Y18O18(CN2)6Te2Se (P-31m) was studied in r²SCAN, where its conventional cell volume equals 861.8 Å³ and its number of atoms in the cell equals 57. Within GGA-PBEsol, PtNiCu6 (P4/mmm) is found to have a cell volume of 93.10 Å³ and a number of atoms in the cell of 8.